Simulation summary

r2SCAN meta-GGA run on orthorhombic In₃Sr in No. 63 finished: small-sphere absorption in water over the 400–700 nm range = 11 μm²/μm³, small-sphere absorption in water over the 700–1350 nm range = 4.2 μm²/μm³
HSE06 hybrid DFT run on cubic LiI (lithium iodide) in No. 225 finished: calculated band gap = 5.31 eV [experiment: band gap 5.9 eV]